Q: What does r²SCAN give for Mg₂PtO₄ (Imma)?
A: The volume of the conventional unit cell (28 atoms) is 309.7 Å³.

Q: What does rMS-RPBEl give for Hf₄IrAuSi₄ (P4/m)?
A: The volume of the conventional unit cell is 164.3 Å³ and the number of atoms in the cell is 10.

Task: estimate the r2SCANh result for Pb2La15Ga2Al13O48 (R3).
Answer: volume of the conventional unit cell (hexagonal axes) 2688 Å³, number of atoms in the cell 240 and volume per atom 11.20 Å³

Q: What does GGA-PBEsol give for HT-lithium cobalt oxide?
A: The volume of the conventional unit cell (hexagonal axes, Z = 3) is 94.70 Å³.

Task: estimate the optB88-vdW result for GaBSb₂ (P4̄m2).
Answer: volume of the conventional unit cell (Z = 1) 97.38 Å³

Q: What does r2SCAN+rVV10 give for Cr₂HfO₈ (P3̄m1)?
A: The volume of the conventional unit cell is 150.2 Å³, the number of formula units Z is 1 and the volume per atom is 13.65 Å³.

Task: estimate the GFN1-xTB (tight binding) result for In₄AlGaN₆ (Cm).
Answer: volume of the conventional unit cell (Z = 2) 373.5 Å³

Task: estimate the GGA-PBEsol result for CrMo₅Ge₂ (P4̄m2).
Answer: volume of the conventional unit cell (8 atoms) 114.7 Å³

Q: What does WC give for Fe₇Pt (P4/mmm)?
A: The volume of the conventional unit cell (Z = 1) is 95.14 Å³.

Task: estimate the MS2 result for yttrium orthoaluminate (YAlO₃) (R3̄c).
Answer: volume of the conventional unit cell (hexagonal axes) 303.6 Å³, number of atoms in the cell 30 and volume per atom 10.12 Å³

Q: What does r2SCAN+U give for Ti2TaNbO8 (P1)?
A: The volume of the conventional unit cell (12 atoms) is 135.4 Å³.

Q: What does r²SCAN give for V₅RuGe₂ (P4̄m2)?
A: The volume of the conventional unit cell is 105.4 Å³, the number of atoms in the cell is 8 and the volume per atom is 13.17 Å³.

Q: What does r²SCAN give for In₃AlN₄ (Pm)?
A: The volume of the conventional unit cell is 113.5 Å³ and the number of formula units Z is 1.

Task: estimate the r²SCAN result for Pt₃In (P6₃/mmc).
Answer: volume of the conventional unit cell (Z = 2) 130.1 Å³

Task: estimate the r2SCAN+rVV10 result for NaTlO (C2/m).
Answer: volume of the conventional unit cell (12 atoms) 220.9 Å³ and volume per atom 18.41 Å³

Q: What does r²SCAN give for LiCa₂Nb₃O₁₀ (P2₁/c)?
A: The volume of the conventional unit cell is 811.5 Å³ and the number of atoms in the cell is 64.